First-principles data

La2YIr [Pnma] | r2SCAN meta-GGA | E_hull 29 meV atom⁻¹ | energy of cohesion 5.31 eV/atom | density of states at the Fermi energy 0.90 per eV per atom | unenhanced Sommerfeld coefficient γ 8.44 mJ/(mol K²) | density 7.63 g/cm³ | ΔE_f with SOC -0.521 eV/atom